DFT results

[r2SCAN] GdTa₃O₉ (C2/m, no. 12): O 2p electron count per atom (filled states) = 4.9, occupied O 2p band centre relative to the VBM = -2.74 eV
[r2SCAN] Rb₄BiPa₃O₁₂ (Im-3m, no. 229): Pa 6d electron count per atom (filled states) = 1.7, occupied Pa 6d band centre relative to the VBM = -2.52 eV, Pa 5f electron count per atom (filled states) = 1.5, occupied Pa 5f band centre relative to the VBM = -1.42 eV, O 2p electron count per atom (filled states) = 4.8, occupied O 2p band centre relative to the VBM = -1.47 eV